Calculated properties

AcPO<sub>4</sub> in Cmcm, no. 63 by PET-OMat, quasi-harmonic to first order, at constant pressure (on a structure that the potential relaxed and DFT didn't) -> heat capacity at constant pressure at 300 K by a learned potential 105.6 J/(mol K)
OsAcPO in P4/nmm, no. 129 by PET-MAD, quasi-harmonic to first order, at constant pressure (on a structure that the potential relaxed and DFT didn't) -> heat capacity at constant pressure at 300 K by a learned potential 89.2 J/(mol K)
ordered MgSe<sub>0.5</sub>S<sub>0.5</sub> in R-3m, no. 166 by a learned potential, quasi-harmonic to first order, at constant pressure, on a structure that the potential relaxed and DFT didn't -> heat capacity at constant pressure at 300 K by a learned potential 47.2 J/(mol K)
Dy3Hg2TlSn2 in Cmcm by a learned potential, quasi-harmonic to first order, at constant pressure, on a structure that the potential relaxed and DFT didn't -> heat capacity at constant pressure at 300 K by a learned potential 201.6 J/(mol K)
HgAgSr in Imm2, no. 44 by PET-OMAD, quasi-harmonic to first order, at constant pressure (on a structure that the potential relaxed and DFT didn't) -> heat capacity at constant pressure at 300 K by a learned potential 75.9 J/(mol K)
PdP<sub>2</sub> in C2/c, no. 15 by PET-OMAD, quasi-harmonic to first order, at constant pressure (on a structure that the potential relaxed and DFT didn't) -> heat capacity at constant pressure at 300 K by a learned potential 63.9 J/(mol K)
PdGe<sub>3</sub>P<sub>4</sub> in I-42m, no. 121 by a learned potential, quasi-harmonic to first order, at constant pressure, on a structure that the potential relaxed and DFT didn't -> heat capacity at constant pressure at 300 K by a learned potential 175.2 J/(mol K)
TiP<sub>2</sub>S<sub>6</sub> in Fdd2, no. 43 by a learned potential, quasi-harmonic to first order, at constant pressure, on a structure that the potential relaxed and DFT didn't -> heat capacity at constant pressure at 300 K by a learned potential 187.2 J/(mol K)
Rh<sub>6</sub>MgSc<sub>4</sub>Ge<sub>6</sub> in Im-3m, no. 229 by PET-OMAD, quasi-harmonic to first order, at constant pressure, on a structure that the potential relaxed and DFT didn't -> heat capacity at constant pressure at 300 K by a learned potential 405 J/(mol K)
In4Te3 in I-43d by a learned potential, quasi-harmonic to first order, at constant pressure, on a structure that the potential relaxed and DFT didn't -> heat capacity at constant pressure at 300 K by a learned potential 182.0 J/(mol K)
Pb<sub>2</sub>InYb<sub>2</sub> in Cmmm, no. 65 by a learned potential, quasi-harmonic to first order, at constant pressure, on a structure that the potential relaxed and DFT didn't -> heat capacity at constant pressure at 300 K by a learned potential 129.0 J/(mol K)
LuNd<sub>2</sub>C<sub>6</sub> in I4/mmm, no. 139 by a learned potential, quasi-harmonic to first order, at constant pressure, on a structure that the potential relaxed and DFT didn't -> heat capacity at constant pressure at 300 K by a learned potential 171.9 J/(mol K)
Zn<sub>2</sub>Rh<sub>5</sub>MgB<sub>2</sub> in P4/mbm, no. 127 by a learned potential, quasi-harmonic to first order, at constant pressure, on a structure that the potential relaxed and DFT didn't -> heat capacity at constant pressure at 300 K by a learned potential 223 J/(mol K)
Zn<sub>3</sub>Ag in P6<sub>3</sub>/mmc, no. 194 by PET-OMAD, quasi-harmonic to first order, at constant pressure (on a structure that the potential relaxed and DFT didn't) -> heat capacity at constant pressure at 300 K by a learned potential 96.8 J/(mol K)
NiF<sub>3</sub> in R-3, no. 148 by a learned potential, quasi-harmonic to first order, at constant pressure, on a structure that the potential relaxed and DFT didn't -> heat capacity at constant pressure at 300 K by a learned potential 79.6 J/(mol K)
TcLaSi<sub>2</sub> in Cmcm, no. 63 by a learned potential, quasi-harmonic to first order, at constant pressure, on a structure that the potential relaxed and DFT didn't -> heat capacity at constant pressure at 300 K by a learned potential 90.8 J/(mol K)
Zn<sub>2</sub>CaSi<sub>2</sub> in I4/mmm, no. 139 by PET-OMAD, quasi-harmonic to first order, at constant pressure, on a structure that the potential relaxed and DFT didn't -> heat capacity at constant pressure at 300 K by a learned potential 119.0 J/(mol K)
PrAgSb2 in P4/nmm by a learned potential, quasi-harmonic to first order, at constant pressure, on a structure that the potential relaxed and DFT didn't -> heat capacity at constant pressure at 300 K by a learned potential 99.2 J/(mol K)
Zr2CuSb3 in P-4m2 by a learned potential, quasi-harmonic to first order, at constant pressure, on a structure that the potential relaxed and DFT didn't -> heat capacity at constant pressure at 300 K by a learned potential 146.4 J/(mol K)
Ti<sub>2</sub>Cr<sub>3</sub>CN<sub>4</sub> in R-3m, no. 166 by PET-OMat, quasi-harmonic to first order, at constant pressure (on a structure that the potential relaxed and DFT didn't) -> heat capacity at constant pressure at 300 K by a learned potential 193 J/(mol K)
La2Yb2Sb3 in I213 by a learned potential, quasi-harmonic to first order, at constant pressure, on a structure that the potential relaxed and DFT didn't -> heat capacity at constant pressure at 300 K by a learned potential 175.0 J/(mol K)
Ga<sub>5</sub>Zn<sub>4</sub>Pd<sub>2</sub>Ca<sub>3</sub> in Immm, no. 71 by a learned potential, quasi-harmonic to first order, at constant pressure, on a structure that the potential relaxed and DFT didn't -> heat capacity at constant pressure at 300 K by a learned potential 347 J/(mol K)
NbLiTe<sub>2</sub> in P6<sub>3</sub>/mmc, no. 194 by PET-MAD, quasi-harmonic to first order, at constant pressure (on a structure that the potential relaxed and DFT didn't) -> heat capacity at constant pressure at 300 K by a learned potential 96.0 J/(mol K)
MoSiP in C2/m, no. 12 by PET-OMAD, quasi-harmonic to first order, at constant pressure (on a structure that the potential relaxed and DFT didn't) -> heat capacity at constant pressure at 300 K by a learned potential 64.8 J/(mol K)
LiCuIn2S4 in I-4 by PET-OMAD, quasi-harmonic to first order, at constant pressure (on a structure that the potential relaxed and DFT didn't) -> heat capacity at constant pressure at 300 K by a learned potential 180.8 J/(mol K)
paolovite (SnPd<sub>2</sub>) by a learned potential, quasi-harmonic to first order, at constant pressure, on a structure that the potential relaxed and DFT didn't -> heat capacity at constant pressure at 300 K by a learned potential 74.1 J/(mol K)
half-Heusler RuTaSb by PET-OMAD, quasi-harmonic to first order, at constant pressure (on a structure that the potential relaxed and DFT didn't) -> heat capacity at constant pressure at 300 K by a learned potential 72.0 J/(mol K)
Pd3HgTlSe2 in R-3m by PET-OMAD, quasi-harmonic to first order, at constant pressure (on a structure that the potential relaxed and DFT didn't) -> heat capacity at constant pressure at 300 K by a learned potential 175.0 J/(mol K)
SnAgCa in Pnma, no. 62 by a learned potential, quasi-harmonic to first order, at constant pressure, on a structure that the potential relaxed and DFT didn't -> heat capacity at constant pressure at 300 K by a learned potential 74.1 J/(mol K)
Ca2PdAg2Zn4 in C2/m by PET-OMat, quasi-harmonic to first order, at constant pressure (on a structure that the potential relaxed and DFT didn't) -> heat capacity at constant pressure at 300 K by a learned potential 226.8 J/(mol K)
AlCuY in P-62m, no. 189 by a learned potential, quasi-harmonic to first order, at constant pressure, on a structure that the potential relaxed and DFT didn't -> heat capacity at constant pressure at 300 K by a learned potential 71.7 J/(mol K)
Zr<sub>3</sub>C<sub>2</sub> in Fddd, no. 70 by a learned potential, quasi-harmonic to first order, at constant pressure, on a structure that the potential relaxed and DFT didn't -> heat capacity at constant pressure at 300 K by a learned potential 98.5 J/(mol K)